Calculated properties

When BaSbSe2F (space group P-1) is calculated with r2SCAN+rVV10, the unit cell volume is 541.2 Å³ and the number of atoms in the cell is 20.
We ran r2SCAN+D4 on AuOF (space group P212121, orthorhombic) and found that its unit cell volume is 165.6 Å³, its number of atoms in the cell is 12 and its volume per atom is 13.80 Å³.
When EuNp(PO4)2 (space group P-1, triclinic) is calculated with r²SCAN, the unit cell volume is 291.8 Å³ and the number of formula units Z is 2.
We ran rev-vdW-DF2 on VPtS2Se2 (space group P-3m1) and found that its unit cell volume (Z = 1) is 116.2 Å³ and its volume per atom is 19.37 Å³.
We ran PET-OMat-S (machine-learned potential) on CoF2 (space group P42/mnm, tetragonal) and found that its unit cell volume is 72.69 Å³ and its number of formula units Z is 2.
When La2TiCoO6 (space group Fm-3m, cubic) is calculated with r²SCAN, the unit cell volume is 478.8 Å³, the number of formula units Z is 4 and the volume per atom is 11.97 Å³.
When In2Si (space group C2/m, monoclinic) is calculated with PET-OMAD-S (machine-learned potential), the unit cell volume is 271.2 Å³ and the number of formula units Z is 4.
We ran r²SCAN on Na3Ta7N12 (space group C2/m, monoclinic) and found that its unit cell volume (Z = 2) is 526.7 Å³.
When LuReNiAl (space group F-43m, cubic) is calculated with PBEsol, the unit cell volume is 246.6 Å³ and the number of atoms in the cell is 16.
When KTiF4 (space group Immm, orthorhombic) is calculated with r2SCAN+U, the unit cell volume is 416.4 Å³ and the number of formula units Z is 4.
When 1T-TiTe2 (space group P-3m1, trigonal) is calculated with r2SCAN+rVV10+SOC, the unit cell volume is 81.92 Å³ and the number of formula units Z is 1.
When Ca2SiGe3O10 (space group P-1, triclinic) is calculated with rigid-ion Morse (force field), the unit cell volume is 183.8 Å³, the number of formula units Z is 1 and the volume per atom is 11.49 Å³.
We ran vdW-DF-cx on spinel MnCr2S4 (space group Fd-3m) and found that its unit cell volume (Z = 8) is 980.0 Å³.
We ran r²SCAN on Co3Pt4Sb (space group P4/mmm, tetragonal) and found that its unit cell volume (8 atoms) is 115.6 Å³.
When RbTlRe2O8 (space group P-3m1, trigonal) is calculated with r2SCAN+rVV10, the unit cell volume (12 atoms) is 272.8 Å³.
When SrZnTeO5 (space group C2/c, monoclinic) is calculated with r2SCAN+D3(BJ)-ATM, the unit cell volume (Z = 4) is 429.2 Å³.
We ran r²SCAN on GaAlN2 (space group Cm) and found that its unit cell volume (24 atoms) is 261.8 Å³.
We ran MACE-MPA-0 (machine-learned potential) on MoPF6 (space group R-3) (remark: doubtful: it relaxed to a cell whose proportions differ from the given one's by over 8%) and found that its unit cell volume (hexagonal axes, Z = 3) is 398.4 Å³.
When ordered W0.25Mo0.75O3 (space group Pm, monoclinic) is calculated with rev-vdW-DF2, the unit cell volume is 204.0 Å³, the number of atoms in the cell is 16 and the volume per atom is 12.75 Å³.
We ran PBEsol on LaN3O9 (space group C2221) and found that its unit cell volume is 846.8 Å³ and its number of formula units Z is 4.
We ran rev-vdW-DF2 on B2 ScCu and found that its unit cell volume (2 atoms) is 33.78 Å³.
When Pb2Si2CGe3 (space group Cmm2, orthorhombic) is calculated with PBEsol, the unit cell volume is 360.9 Å³ and the number of formula units Z is 2.
We ran HISS on Hf2ZrGa3 (space group Cmmm, orthorhombic) and found that its unit cell volume (Z = 2) is 219.1 Å³ and its volume per atom is 18.26 Å³.
When Ni3Ga9Si (space group P63/mmc, hexagonal) is calculated with PBE, the unit cell volume is 396.0 Å³ and the number of formula units Z is 2.
When Ta5Co (space group Cmmm, orthorhombic) is calculated with PBEsol, the unit cell volume is 196.3 Å³ and the number of formula units Z is 2.
We ran r²SCAN on Al4Ge (space group I4/m, tetragonal) and found that its unit cell volume (Z = 2) is 163.3 Å³.
When MnCrTh2S6 (space group P21/c, monoclinic) is calculated with r²SCAN, the unit cell volume (20 atoms) is 418.6 Å³.
We ran revPBE0 on PbSnS2 (space group R3m, rhombohedral) and found that its unit cell volume (hexagonal axes) is 338.6 Å³ and its number of formula units Z is 3.
We ran LDA on CLYC (Cs2LiYCl6) and found that its unit cell volume (40 atoms) is 1042 Å³ and its volume per atom is 26.04 Å³.
We ran PBE on L12 AuCu3 and found that its unit cell volume is 53.83 Å³, its number of atoms in the cell is 4 and its volume per atom is 13.46 Å³.
When RbBa2TiO4F (space group I4/mcm, tetragonal) is calculated with r²SCAN, the unit cell volume is 650.2 Å³ and the number of formula units Z is 4.
When ordered Si1.5Ge0.5C (space group I-4m2, tetragonal) is calculated with HSE06, the unit cell volume is 158.0 Å³ and the number of atoms in the cell is 12.